DFT results

Task: estimate the PET-OMat-S (machine-learned potential) result for BaNbB₄ (P6/mmm, hexagonal).
Answer: compression modulus 156 GPa

Task: estimate the r2SCAN result for Ca2Au3Al4Ge2 (Cmmm).
Answer: compression modulus 86 GPa

Task: estimate the r2SCAN result for Y₈P₄Se₃ (C2/m, monoclinic).
Answer: compression modulus 80 GPa

Task: estimate the r²SCAN+rVV10 result for NbSe₂Br₂ (C2/m, monoclinic).
Answer: compression modulus 27 GPa

Task: estimate the RPA result for smithsonite (ZnCO₃) (R-3c, rhombohedral) (on the r2SCAN structure) (remark: Reuss's bound; only a stand-in for this quantity).
Answer: compression modulus 129 GPa
Experiment gives it a bulk modulus of 124 GPa.

Task: estimate the r2SCAN result for Cs₂CeCl₆ (Fm-3m, cubic).
Answer: compression modulus 11 GPa

Q: What does r2SCAN give for LuYO₃ (C2, monoclinic)?
A: The compression modulus is 156 GPa.

Q: What does PET-MAD-S 1.6 (machine-learned potential) give for Cd₇Se₅Te₂ (R-3m, rhombohedral)?
A: The compression modulus is 59 GPa.

Q: What does r2SCAN give for ScBe₂B (Cmcm, orthorhombic)?
A: The compression modulus is 129 GPa.

Task: estimate the r2SCAN result for Y₃Mg₃IrCuAg (P-6, hexagonal).
Answer: compression modulus 67 GPa

Q: What does r2SCAN give for YCu₃P₂ (P-3m1, trigonal)?
A: The compression modulus is 122 GPa.

Q: What does r2SCAN give for Y3Cu4Ga2 (C2/m)?
A: The compression modulus is 86 GPa.

Q: What does r²SCAN+rVV10 give for CdPo (F-43m, cubic)?
A: The compression modulus is 37 GPa.

Task: estimate the r2SCAN result for Y3NiGe3 (C2/m).
Answer: compression modulus 92 GPa

Q: What does r²SCAN+rVV10 give for BaCeSb₂ (R-3m, rhombohedral)?
A: The compression modulus is 45 GPa.

Q: What does r2SCAN give for Ca₄N₂Se (Cmcm, orthorhombic)?
A: The compression modulus is 68 GPa.

Q: What does revPBE give for spinel MnFe₂O₄ (Fd-3m, cubic)?
A: The compression modulus is 142 GPa.
Measurements on MnFe2O4 (Fd-3m) find a bulk modulus of 185 GPa (spinel).

Task: estimate the r2SCAN result for BiNiTe (P2₁3, cubic).
Answer: compression modulus 81 GPa

Q: What does PBEsol give for Sc4FeGa3 (P4/mmm)?
A: The compression modulus is 96 GPa.

Task: estimate the r2SCAN result for rock-salt InTe.
Answer: compression modulus 46 GPa
In experiments on it, the bulk modulus is 69.7 GPa (6-coordinate).

Task: estimate the r²SCAN+rVV10 result for Pb₃Sn (P4/mmm, tetragonal).
Answer: compression modulus 50 GPa

Q: What does r2SCAN give for SrLaRh₅As₂ (P4/mmm, tetragonal)?
A: The compression modulus is 96 GPa.

Q: What does r2SCAN give for BaRu₂Al₉ (P6/mmm, hexagonal)?
A: The compression modulus is 84 GPa.

Q: What does r2SCAN give for YCuAu₄Ga₂ (R-3m, rhombohedral)?
A: The compression modulus is 110 GPa.

Task: estimate the PET-OMAD-S (machine-learned potential) result for CdGa₄Sb₄S (R3m, rhombohedral).
Answer: compression modulus 49 GPa

Task: estimate the r2SCAN result for ScP (Fm-3m, cubic) (on the lattice of GaP).
Answer: compression modulus 156 GPa

Q: What does r2SCAN give for Hf₄CoNiP₂ (Pm, monoclinic)?
A: The compression modulus is 170 GPa.

Task: estimate the LDA result for MgGeS₂ (P4/mmm, tetragonal).
Answer: compression modulus 78 GPa

Q: What does r2SCAN give for SrZn₂Ga₅ (Immm, orthorhombic)?
A: The compression modulus is 60 GPa.

Q: What does r²SCAN+rVV10 give for La₄GaSe₃ (Pm-3m, cubic)?
A: The compression modulus is 69 GPa.

Q: What does vdW-DF-cx give for V₂GeC MAX phase?
A: The compression modulus is 195 GPa.
When V2GeC (P63/mmc) is measured, the bulk modulus is 165 GPa (MAX phase).

Task: estimate the r2SCAN result for HfNbC₂ (I4₁/amd, tetragonal).
Answer: compression modulus 280 GPa